Simulation summary

r²SCAN + SOC gives GaCo2Fe8 (space group C2/m, No. 12) a magnetic hardness parameter of 0.22 and a spin magnetisation of 2.24 T.
r²SCAN + SOC predicts that AlCoFe6 (space group P4/mmm, No. 123) has a magnetic hardness parameter of 0.21 and a spin magnetisation of 2.14 T.
r²SCAN + SOC gives Ag2Pd8Fe (space group C2/m, No. 12) a magnetic hardness parameter of 1.38, a bound on the energy product of 31 kJ/m³ and a spin magnetisation of 0.39 T.